Within r2SCAN+rVV10, Na2HgF4 [Fd-3m] is found to have a unit-cell volume (56 atoms) of 822.1 Å³.

Within HSE06+D3, InGa35Se36 [P3m1] is found to have a conventional cell volume (72 atoms) of 1712 Å³.